Cd2SSe [P-4m2] by AM05 → theoretical energy gap 0.72 eV
AlB2P2As [I-4m2] by WC → hole eff. mass (directional harmonic avg.) 0.282 mₑ, G_VRH 88.24 GPa, E_VRH 214.1 GPa, elastic stiffness c11 254.6 GPa, elastic stiffness c12 32.07 GPa
LiPN2 [I-42d], at 15 GPa by PET-OMat-S (machine-learned potential) → mean κ_lat (T = 300 K) 68.65 W m⁻¹ K⁻¹, κL perpendicular to c at room temperature 65.64 W m⁻¹ K⁻¹, phonon thermal conductivity along the c-axis at room temperature 74.67 W m⁻¹ K⁻¹, isotopically pure lattice thermal conductivity κ_pure at room temperature, averaged over x, y and z 72.23 W m⁻¹ K⁻¹
SnS with 10^18.8 sodium dopant atoms per cubic centimetre, synthesized at 300 °C with the anion share set to 0.7 by VASP (PBEsol with hybrid band edges) → log10 of the hole concentration in cm⁻³ 18.80, log₁₀(solubility/cm⁻³) 19.54, chemical potential excess over saturation -0.179 eV
MgZn2S2Se [I-4m2] by LDA → theoretical energy gap 1.97 eV
CoAs2 [P21/c] by PBE → theoretical density 7.38 g/cm³, formation energy with respect to competing phases -26 meV atom⁻¹, crystal binding energy relative to isolated atoms 3.97 eV atom⁻¹ [experimental value: density = 7.2 g/cm³ (monoclinic, 298 K)]
NaCuPd2O4 [P42/mmc] by r2SCAN → formation energy from the elements -0.93 eV atom⁻¹
(100)-oriented ZnAl2Te4 surface [I-4] by HSE06, with the vacuum from r2SCAN+rVV10 → surface ionization energy I from DFT-HSE06 6.26 eV, EA (HSE06, most stable surface) 3.97 eV